Simulation summary

mBEEF gives Au_Si in B20 nickel monosilicide in P2₁3, #198 (1 out of 16) (remark: doubtful: it includes the strain energy of another functional's geometry) a substitution energy E_sub of -0.46 eV.

DFT-PBEsol predicts that Cd substituting for Sn in U3Pt3Sn4 in I-43d (1 in 16) (remark: not the ground state) has a substitution energy E_sub of 1.07 eV.

r²SCAN-L predicts that Y_Pt in tetragonal platinum(II) sulfide (1 out of 16) (remark: doubtful: it includes the strain energy of another functional's geometry) has a substitution energy E_sub of -2.91 eV.

DFT-PBEsol gives Ga_Ge in TiNa₂GeO₅ in P4/nmm, #129 (1 out of 4) a substitution energy E_sub of 1.89 eV.

DFT-r2SCAN predicts that Mn substituting for Cu in L10 AuCu in P4/mmm (1 in 16) (remark: doubtful) has a substitution energy E_sub of -0.47 eV.

DFT (LDA) gives P substituting for N in Sc3N2 in P-3m1 (1 in 14) (remark: doubtful: it includes the strain energy of another functional's geometry) a substitution energy E_sub of 3.14 eV.

DFT-r2SCAN predicts that Ni_Co in AgCoY₂ in P4/mmm, #123 (1 out of 8) (remark: doubtful: it includes the strain energy of another functional's geometry) has a substitution energy E_sub of -0.24 eV.

DFT-PBEsol gives Fe substituting for Ir in ZnIrF6 in R-3 (1 in 4) a substitution energy E_sub of -2.77 eV.